Calculated properties

monoclinic Hg₂OI (space group P2/m)
functional: DFT (r2SCAN)
r2SCAN high-frequency relative permittivity: 5.98

fergusonite yttrium niobate
functional: DFT (r2SCAN)
r2SCAN high-frequency relative permittivity: 4.47

tetragonal AlInAg₂Te₄ (space group I-4)
functional: DFT (r2SCAN)
r2SCAN high-frequency relative permittivity: 8.54

orthorhombic cesium orthovanadate (Cs₃VO₄) (space group Imm2)
functional: DFT (r2SCAN)
r2SCAN high-frequency relative permittivity: 3.04

tetragonal strontium stannate (space group I4/mcm)
functional: DFT (r2SCAN)
r2SCAN high-frequency relative permittivity: 3.96

LuTeI (space group P3m1)
functional: DFT (r2SCAN)
r2SCAN high-frequency relative permittivity: 5.86

monoclinic NbMoO₆H (space group P2₁)
functional: DFT (r2SCAN)
r2SCAN high-frequency relative permittivity: 5.08

triclinic Al₂TlTeBr₅ (space group P-1)
functional: DFT (r2SCAN)
r2SCAN high-frequency relative permittivity: 3.24